Mn2SnSeS3 in Amm2
functional: DFT-r2SCAN
volume of the unit cell: 290.1 Å³
number of atoms in the cell: 14

CrTiF5 in Immm
functional: DFT-PBEsol
volume of the unit cell: 191.2 Å³
number of formula units Z: 2
volume per atom: 13.66 Å³

W3ReO12 in Pmm2
functional: SevenNet-l3i5 (machine-learned potential)
volume of the unit cell (Z = 1): 227.5 Å³
volume per atom: 14.22 Å³

BaSr3H6Br2 in Cm
functional: DFT-PBEsol
volume of the unit cell: 436.6 Å³
number of atoms in the cell: 24
volume per atom: 18.19 Å³

TaWAs2 in Imm2
functional: DFT-PBEsol
volume of the unit cell (8 atoms): 132.0 Å³

Ti4W in I4/m
functional: EAM (force field)
volume of the unit cell (10 atoms): 173.1 Å³

Zr2SC MAX phase in P63/mmc
functional: DFT-PBEsol
volume of the unit cell: 120.4 Å³
number of formula units Z: 2

W3S4TeSe in Imm2
functional: rev-vdW-DF2
volume of the unit cell (Z = 4): 727.0 Å³

Nb2SiP in P4mm
functional: r2SCAN-L
volume of the unit cell: 63.86 Å³
number of formula units Z: 1

SrGaNO2 in P4/mmm
functional: PET-OMat-S (machine-learned potential)
volume of the unit cell (Z = 1): 64.40 Å³

ThTl3 in Pm-3m
functional: SevenNet-l3i5 (machine-learned potential)
volume of the unit cell (4 atoms): 113.4 Å³

silicon phosphide in R3m
functional: rVV10
volume of the unit cell (hexagonal axes, Z = 6): 251.8 Å³
volume per atom: 20.98 Å³

ScCu2In3 in P6/mmm
functional: PET-OMat-S (machine-learned potential)
volume of the unit cell (6 atoms): 122.2 Å³

NbSi3C2Ge2 in P3m1
functional: DFT-PBEsol
volume of the unit cell (8 atoms): 124.9 Å³

Cu2BSe3 in Cmc2_1
functional: DFT-r2SCAN
volume of the unit cell: 434.0 Å³
number of formula units Z: 4
volume per atom: 18.09 Å³

BaCaNi2Ru2Ge4 in C222
functional: MACE-MPA-0 (machine-learned potential)
volume of the unit cell: 384.1 Å³
number of formula units Z: 2